inverse spinel Mg2O4Sn (Imma, no. 74), N_O center, Wyckoff 8i, x = 0.23, y = 0.25, z = 0.0, growth conditions giving the defect its lowest formation energy
functional: r2SCAN with HSE06 band edges
midgap formation energy: 3.36 eV